{"compound": "rhombohedral Hf3Mo2WN6 (hafnium molybdenum tungsten nitride)", "space_group": "R32, no. 155", "method": "r²SCAN", "volume of the conventional unit cell (hexagonal axes) [Å³]": 453.6, "number of atoms in the cell": 36}
{"compound": "rhombohedral BiSbTeSe2", "space_group": "R3m, no. 160", "method": "PBE+D3", "volume of the conventional unit cell (hexagonal axes) [Å³]": 434.7, "number of formula units Z": 3}
{"compound": "monoclinic Mg2Hg8SeS7Te2", "space_group": "C2, no. 5", "method": "SevenNet-0+D3(BJ) (machine-learned potential)", "volume of the conventional unit cell [Å³]": 1087, "number of formula units Z": 2, "volume per atom [Å³]": 27.17}
{"compound": "chalcopyrite BeSiN2", "space_group": "I-42d", "method": "HSE06", "volume of the conventional unit cell (Z = 4) [Å³]": 132.2}
{"compound": "CuPt-ordered Ga2SbAs", "method": "PET-OMAD-S (machine-learned potential)", "volume of the conventional unit cell (hexagonal axes) [Å³]": 307.0, "number of atoms in the cell": 12, "volume per atom [Å³]": 25.58}
{"compound": "tetragonal Sr2GeB2O7", "space_group": "P-42_1m, no. 113", "method": "r²SCAN", "volume of the conventional unit cell [Å³]": 278.2, "number of atoms in the cell": 24}
{"compound": "rhombohedral GaAl6As7 (gallium aluminum arsenide)", "space_group": "R3m, no. 160", "method": "vdW-DF3-opt2", "volume of the conventional unit cell (hexagonal axes, 42 atoms) [Å³]": 967.3, "volume per atom [Å³]": 23.03}
{"compound": "cubic In4Au4BiSb3 (indium gold bismuth antimonide)", "space_group": "P-43m, no. 215", "method": "r²SCAN", "volume of the conventional unit cell [Å³]": 306.6, "number of formula units Z": 1, "volume per atom [Å³]": 25.55}
{"compound": "rhombohedral Sc2In2AlN5 (scandium indium aluminum nitride)", "space_group": "R3m, no. 160", "method": "MACE-MPA-0 (machine-learned potential)", "volume of the conventional unit cell (hexagonal axes, 30 atoms) [Å³]": 345.8}
{"compound": "hexagonal YInO3", "space_group": "P6_3cm, no. 185", "method": "r²SCAN", "volume of the conventional unit cell [Å³]": 420.3, "number of atoms in the cell": 30}
{"compound": "Sb2AsS2", "space_group": "C2/m", "method": "rVV10", "volume of the conventional unit cell (Z = 4) [Å³]": 513.7}
{"compound": "TiRu2Ge", "space_group": "Fm-3m", "method": "TM", "volume of the conventional unit cell [Å³]": 219.8, "number of formula units Z": 4, "volume per atom [Å³]": 13.74}
{"compound": "orthorhombic Zr2TiSi6 (zirconium titanium silicide)", "space_group": "C222, no. 21", "method": "GGA-PBEsol", "volume of the conventional unit cell (Z = 2) [Å³]": 279.0}
{"compound": "rhombohedral Ba3Ca3AsP5", "space_group": "R3, no. 146", "method": "r²SCAN", "volume of the conventional unit cell (hexagonal axes, 36 atoms) [Å³]": 1063, "volume per atom [Å³]": 29.52}
{"compound": "orthorhombic BaSrZr2O6 (barium strontium zirconium oxide)", "space_group": "Cmcm, no. 63", "method": "r²SCAN", "volume of the conventional unit cell [Å³]": 577.2, "number of formula units Z": 4}
{"compound": "Zn2CrTa2O8", "space_group": "P-1", "method": "r²SCAN+U", "volume of the conventional unit cell (Z = 2) [Å³]": 298.7}